Computed values

According to HSE06, LiGeSbTe3 (space group P21/m) has an atomic volume of 27.7 A^3/atom.

At the r²SCAN+rVV10 level, Rb4Au2AsP (space group Amm2) shows an atomic volume of 31.0 A^3/atom.

According to r2SCAN, GdCr2Si2 (space group I4/mmm) (remark: doubtful) has an atomic volume of 17.6 A^3/atom.

According to PBEsol, GaNi₉Sc₂ (space group P4/mmm, #123) ((001)-plane biaxial strain: +1.2%) has an atomic volume of 11.9 A^3/atom.